Computed values

We ran r2SCAN on CaLaMnNbO6 (Pc) (remark: with a line 88% as strong at 319 cm⁻¹) and found that its position of the strongest IR band is 330 cm⁻¹.